{"compound": "Os2Sc5O12", "space_group": "C2/m, monoclinic", "method": "r2SCAN", "net magnetic moment [μB per formula unit]": 0.00}